Computed values

Compound & Symmetry & System & Theory & Result \\
\hline
rhombohedral actinium scandium oxide (AcScO₃) & R3̄c, #167 & gap: G0W0 & the Bethe-Salpeter equation (on r²SCAN's bands) & BSE-calculated electron–hole binding energy of the lowest-lying spin-singlet exciton 0.446 eV; first bright exciton energy above S1 0.000 meV; E(first non-dark singlet) − E(S1) 0.000 meV; first bright exciton's total oscillator strength 0.64 per nm³; f_osc (first bright exciton, optimal polarization) 1.9 per nm³; ΔEST 45.6 meV \\
Sr3CaTi4O12 & C2 & - & the Bethe-Salpeter equation (on r²SCAN's bands) & BSE-calculated electron–hole binding energy of the lowest-lying spin-singlet exciton 0.424 eV; ΔEST 34.0 meV \\
Bi3NbO8 & Pc & - & the Bethe-Salpeter equation (on r²SCAN's bands) & BSE-calculated electron–hole binding energy of the lowest-lying spin-singlet exciton 0.187 eV; ΔEST 24.7 meV; E(first non-dark singlet) − E(S1) 0.000 meV; first bright exciton energy above S1 0.000 meV \\